Simulation summary

Q: What does PET-OMAD-S (machine-learned potential) give for CaCu2Ga3 (P6/mmm)?
A: The volume of the conventional unit cell (6 atoms) is 98.22 Å³.

Q: What does PET-OMAD-S (machine-learned potential) give for B1 SrO?
A: The volume of the conventional unit cell is 134.5 Å³ and the number of atoms in the cell is 8.

Task: estimate the DFT-HSE06 result for Al2B4AsP3Sb2 (Cm).
Answer: volume of the conventional unit cell (Z = 2) 408.2 Å³

Q: What does r2SCAN+rVV10 give for Li2TeCl6 (P-31m)?
A: The volume of the conventional unit cell is 207.1 Å³ and the number of atoms in the cell is 9.

Q: What does MACE-MPA-0 (machine-learned potential) give for HfSiO4 (Ima2)?
A: The volume of the conventional unit cell is 612.2 Å³, the number of formula units Z is 4 and the volume per atom is 25.51 Å³.

Task: estimate the DFT-PBEsol result for Al4AsSbBi2 (P2/m).
Answer: volume of the conventional unit cell (8 atoms) 184.0 Å³

Q: What does r2SCAN+SOC give for SnSi3 (P2/m)?
A: The volume of the conventional unit cell is 187.1 Å³ and the number of atoms in the cell is 8.

Q: What does PBE+U give for Fe3B2O6 (Pnnm)?
A: The volume of the conventional unit cell is 225.7 Å³ and the number of atoms in the cell is 22.

Q: What does r2SCAN+rVV10 give for BaSr2CaSnSeS4 (Pmn2_1)?
A: The volume of the conventional unit cell (Z = 2) is 553.8 Å³.

Q: What does MACE-MPA-0 (machine-learned potential) give for Mn3Fe2Ni (Pmm2)?
A: The volume of the conventional unit cell is 66.71 Å³ and the number of atoms in the cell is 6.

Q: What does DFT-r2SCAN give for Cu3MgAl2O6 (C2/m)?
A: The volume of the conventional unit cell is 247.2 Å³ and the number of atoms in the cell is 24.

Q: What does DFT-PBEsol give for MnRhSi (Pnma)?
A: The volume of the conventional unit cell is 158.5 Å³ and the number of formula units Z is 4.

Task: estimate the DFT-r2SCAN result for Y2Ni3In5 (Cmc2_1).
Answer: volume of the conventional unit cell 789.6 Å³ and number of atoms in the cell 40

Q: What does N12 give for SrGa3Al4 (P4/mmm)?
A: The volume of the conventional unit cell is 155.2 Å³ and the number of formula units Z is 1.

Task: estimate the DFT-r2SCAN result for Sc3GeN3 (P4/mmm).
Answer: volume of the conventional unit cell 90.30 Å³, number of atoms in the cell 7 and volume per atom 12.90 Å³

Q: What does DFT-PBEsol give for LiIrSi2O6 (R3)?
A: The volume of the conventional unit cell (hexagonal axes, 30 atoms) is 256.9 Å³.